First-principles data

[PET-MAD-S 1.6 (machine-learned potential)] cubic MgHfRuCu (space group #216): unit-cell volume (16 atoms) = 249.5 Å³